Calculated properties

Within DFT-r2SCAN, HfZn₂Ga (P4/mmm, tetragonal) is found to have a reflectivity at 450 nm of 54 %, a reflectivity at 550 nm of 52 %, a reflectivity at 633 nm of 44 % and a reflectivity at 650 nm of 43 %.
Ba₂Zn(PO₄)₂ (P2₁/c, monoclinic) was studied in DFT-r2SCAN, where its formation energy per atom equals -2.75 eV atom⁻¹.
Within r2SCAN+rVV10, Na₃Ag₃CdBr₈ (R3̄m, rhombohedral) is found to have an average Bader charge of Na of 0.87 e, an average Bader charge of Ag of 0.54 e, an average Bader charge of Cd of 1.08 e and an average Bader charge of Br of -0.66 e.
Within HSE06 + SOC, Ag3SbS4 (Pmn21) is found to have a relaxation-time-normalized electrical conductivity of the undoped crystal parallel to the a axis at 900 K of 0.0036 ×10¹⁸ per Ω m s, a σb/τ (undoped, 900 K) of 0.0032 ×10¹⁸ per Ω m s and a σcc/τ at zero doping and T = 900 K of 0.0034 ×10¹⁸ per Ω m s.
Within r2SCAN+rVV10, OsIBr₃ (Cc, monoclinic) is found to have a distance to the convex hull of 52 meV/atom, a cohesive energy of 3.01 eV atom⁻¹, a density of 6.27 g/cc and a formation energy with SOC of -0.126 eV atom⁻¹.
Within r2SCAN with HSE06 band edges, a substitutional vanadium impurity at the Li site in LiInMo₃O₈ (P3m1, trigonal) (remark: further charges may be stable) is found to have a ZPL (e⁻ capture at q = +2) of 1.46 eV, a lattice relaxation energy for electron capture by the +2 charge state of 0.30 eV, a mean phonon energy ħω for electron capture at q = +2 of 64 meV, a Huang–Rhys factor S (lower bound, electron capture, q = +2) of 4.7, a classical electron capture barrier for charge state +2 of 1.11 eV and an Eem (radiative e⁻ capture, initial charge +2) of 1.16 eV.
Within DFT-r2SCAN, SrSn₂(0001) surface (P3̄m1, trigonal) is found to have a specific surface energy of 0.69 J/m^2.
Within DFT-r2SCAN, Ba2CaRuO6 (Fm-3m) is found to have a Fermi-level DOS projected onto Ba 5d orbitals (per eV per Ba atom) of 0.12, a Fermi-level DOS projected onto Ca 3d orbitals (per eV per Ca atom) of 0.044, a Fermi-level DOS projected onto Ru 4d orbitals (per eV per Ru atom) of 2.31 and a Fermi-level DOS projected onto O 2p orbitals (per eV per O atom) of 0.54.